Simulation summary

rhombohedral AgPdRh2Sc4 [R-3m] by r²SCAN => CIELAB lightness 72, CIELAB red-green coordinate a* 8, CIE 1976 b* coordinate 17, chroma in the CIE L*a*b* colour space 19
monoclinic AlMn6Ge [C2/m], double counting: fixed, bands: r2scan, kelvin: 600 by r2SCAN+DMFT at 600 K with a fixed double counting => magnetic-ion PDOS normalized to the total DOS at the poorer DMFT gap edge (0 when the gap is absent or determined by a wide band) 0.00 %, DMFT lasting moment m averaged over the Mn sites 2.66 μB
hexagonal GaTaNi2 [P6_3/mmc] by r²SCAN => shortest Ni–Ga bond length 2.41 angstrom, shortest Ni–Ta bond length 2.59 angstrom
monoclinic Zn3Pd2Sc2 [C2/m] by r²SCAN => stiffness coefficient c44 61.1 GPa, stiffness coefficient c55 46.1 GPa, stiffness coefficient c66 21.9 GPa, stiffness coefficient c15 -5.1 GPa, stiffness coefficient c25 4.3 GPa, stiffness coefficient c35 16.9 GPa
monoclinic Y4C7 [P2_1/c], p-type transport by HSE06+SOC => maximum PF/τ at 300 K 6.9 ×10¹⁰ W/(m K² s)
orthorhombic W6V5Ti [Immm], (001) facet, film 6.5 angstroms in thickness by r²SCAN => electronic density of states near the Fermi level (within about 0.2 eV) 1.072 states/eV per atom
tetragonal Rb2CuFeC6N6 [I4/mmm] by r²SCAN => principal EFG component Vzz at the Rb site 0.84 ×10²¹ V/m², EFG asymmetry parameter η at the Rb site 0.00, magnitude of CQ(Rb) 2.72 MHz, maximum rubidium nuclear quadrupole resonance (NQR) frequency 1.36 MHz, principal EFG component Vzz at the Cu site -16.2 ×10²¹ V/m², EFG asymmetry parameter η at the Cu site 0.00
orthorhombic Nb2Cs5S4Cl9 [Immm] by r2SCAN+rVV10 => E_hull 0.0 meV per atom, E_coh per atom 3.92 eV/atom, ρ 3.58 g/cc
rocksalt SrTe [Fm-3m], neutral V_Te, Te-rich limit by r2SCAN+rVV10 => change in net magnetisation 0.0 μB
orthorhombic ZrCuKSe3 [Cmcm] by GGA-PBEsol => ρ 5.08 g/cc, energy relative to competing phases -54 meV per atom
monoclinic MoFeLaCaO6 [Pc] by r2SCAN+U => mean Bader effective charge QB of Ca 1.61 e, mean Bader effective charge QB of La 2.15 e, mean Bader effective charge QB of Fe 1.89 e, mean Bader effective charge QB of Mo 2.33 e, mean Bader effective charge QB of O -1.33 e
tetragonal Nb2TiZr [P4mm] by r²SCAN => worst-axis ρ0λ 11.5 ×10⁻¹⁶ Ω m²
orthorhombic Sn4Ag4Pr3 [Immm] by r²SCAN => shortest Ag–Sn bond length 2.78 angstrom, shortest Pr–Sn bond length 3.27 angstrom, shortest Pr–Ag bond length 3.32 angstrom
V2AgO6 [P-1] by r²SCAN => highest spin moment of any atom 0.473 μB
AuTeSe [P3m1] by r2SCAN+rVV10 => reflectivity at 450 nm 76 %, reflectivity at 550 nm 86 %, reflectivity at 633 nm 87 %, reflectivity at 650 nm 87 %
triclinic SrMgCoP2O8 [P-1] by r2SCAN+U => maximum integrated spin magnetization within an atomic sphere 2.57 μB
yuanjiangite (SnAu), -2% biaxial strain parallel to (0001) by LAK => electronic density of states near the Fermi level (within about 0.2 eV) 0.361 states/eV per atom, average Fermi velocity 11.46 10⁵ m/s, mean biaxial stress (tension positive) -1.503 GPa
monoclinic Pd3CdK4O8 [C2/m] by r2SCAN shifted to the HSE06 gap => computed absorption edge offset above Eg 0.52 eV, direct absorption edge (α = 10 μm⁻¹) 2.78 eV, linear absorption coefficient (direct transitions, 589 nm) 0.00 per μm, limiting efficiency of a 0.5-micrometre-thick solar cell based on the direct absorption spectrum 10.9 %
a-ZrO2 with a CrRu metal gate by r²SCAN (remark: a learned potential made the glass; this method failed a lab check: effective work function on HfO₂) => eWF 4.26 eV
amorphous Se-As-Ge (26 at.% As and 8 at.% Ge, balance Se) by r2SCAN+rVV10 (remark: a learned potential made the glass) => mass density 4.326 g/cc, Young's modulus of elasticity 14.020 GPa, mean number of nearest neighbours 2.423, average bond length 2.408 angstrom, formation energy per atom (E_form) -0.069 eV/atom
orthorhombic TiZr2GeO8 [Pmmm] by rigid-ion Morse (force field) (remark: doubtful: the cell and its end members may not have kept one structure) => alloy formation enthalpy from the Pmmm parent compounds Zr3GeO8 and Ti3GeO8 34.25 meV per atom
monoclinic K6Si2O7 [P2_1/c], B_Si by r2SCAN with HSE06 band edges => (0/1−) defect level above the top of the valence band 2.55 eV, (0/1−) defect level below the bottom of the conduction band 2.71 eV
hexagonal PtBa [P6_3/mmc] by PBEsol+SOC => plasma frequency along the a axis 2.0 eV, plasma energy along the c axis 2.0 eV
cubic Fe5Y3O12 [Ia-3d] by r2SCAN+U => E_f(V_O) at the surface 1.73 eV